Computed values

formula; space group; theory; result
AgNi3La2Sb4; P-4m2; r²SCAN; "formation energy relative to the convex hull 44 meV/atom; cohesive energy of the solid 4.17 eV atom⁻¹; electronic DOS g(EF) 0.35 per eV per atom; bare Sommerfeld coefficient 8.4 mJ/(mol K²); theoretical density 8.16 g/cm^3; DFT+SOC formation energy -0.682 eV atom⁻¹"
Zn2Ba; C2/m; r²SCAN; "formation energy relative to the convex hull 13 meV/atom; cohesive energy of the solid 1.87 eV atom⁻¹; electronic DOS g(EF) 0.43 per eV per atom; bare Sommerfeld coefficient 3.03 mJ/(mol K²); theoretical density 5.26 g/cm^3"
IrMg3Sr; Pm-3m; r²SCAN; "formation energy relative to the convex hull 40 meV/atom; cohesive energy of the solid 3.06 eV atom⁻¹; electronic DOS g(EF) 0.46 per eV per atom; bare Sommerfeld coefficient 5.35 mJ/(mol K²); theoretical density 4.52 g/cm^3; DFT+SOC formation energy -0.239 eV atom⁻¹"
ZnPt8Y3; R3m; r²SCAN; "formation energy relative to the convex hull 64 meV/atom; cohesive energy of the solid 5.95 eV atom⁻¹; electronic DOS g(EF) 0.48 per eV per atom; bare Sommerfeld coefficient 13.7 mJ/(mol K²); theoretical density 14.33 g/cm^3; DFT+SOC formation energy -0.992 eV atom⁻¹"
IrRh4V5; P4/mmm; r²SCAN; "formation energy relative to the convex hull 51 meV/atom; cohesive energy of the solid 5.66 eV atom⁻¹; electronic DOS g(EF) 0.96 per eV per atom; bare Sommerfeld coefficient 22.7 mJ/(mol K²); theoretical density 10.55 g/cm^3; DFT+SOC formation energy -0.431 eV atom⁻¹"
Ra3Re2O9; R-3m; r²SCAN; "formation energy relative to the convex hull 0.0 meV/atom; cohesive energy of the solid 5.64 eV atom⁻¹; electronic DOS g(EF) 0.22 per eV per atom; bare Sommerfeld coefficient 7.4 mJ/(mol K²); theoretical density 9.55 g/cm^3; DFT+SOC formation energy -2.418 eV atom⁻¹"
Ga8Ir2Eu; Pbam; r²SCAN; "formation energy relative to the convex hull 4 meV/atom; cohesive energy of the solid 4.07 eV atom⁻¹; electronic DOS g(EF) 0.20 per eV per atom; bare Sommerfeld coefficient 5.2 mJ/(mol K²); theoretical density 9.50 g/cm^3; DFT+SOC formation energy -0.501 eV atom⁻¹"
SnNi2Ca2; Cmmm; r²SCAN; "formation energy relative to the convex hull 171 meV/atom; cohesive energy of the solid 3.64 eV atom⁻¹; electronic DOS g(EF) 0.58 per eV per atom; bare Sommerfeld coefficient 6.85 mJ/(mol K²); theoretical density 4.96 g/cm^3; DFT+SOC formation energy -0.290 eV atom⁻¹"